Computed values

YRhNpO6 (P-31c)
functional: r2SCAN+U
electrons per atom (filled shells, Y 4d): 1.0
band centre from the valence band top (filled shells, Y 4d): -3.83 eV
electrons per atom (filled shells, Rh 4d): 7.2
band centre from the valence band top (filled shells, Rh 4d): -2.50 eV
electrons per atom (filled shells, Np 6d): 1.6
band centre from the valence band top (filled shells, Np 6d): -4.57 eV

Mg2VO4 (I4_1/amd)
functional: r2SCAN+U
electrons per atom (filled shells, V 3d): 3.0
band centre from the valence band top (filled shells, V 3d): -4.30 eV
electrons per atom (filled shells, O 2p): 5.2
band centre from the valence band top (filled shells, O 2p): -4.49 eV

CaIrTeO6 (P-31c)
functional: r²SCAN
electrons per atom (filled shells, O 2p): 5.0
band centre from the valence band top (filled shells, O 2p): -4.16 eV

Na4Ce2Cl9 (P-3c1)
functional: r2SCAN+U
electrons per atom (filled shells, Ce 5d): 1.2
band centre from the valence band top (filled shells, Ce 5d): -5.36 eV
electrons per atom (filled shells, Ce 4f): 1.4
band centre from the valence band top (filled shells, Ce 4f): -0.91 eV
electrons per atom (filled shells, Cl 3p): 5.6
band centre from the valence band top (filled shells, Cl 3p): -5.35 eV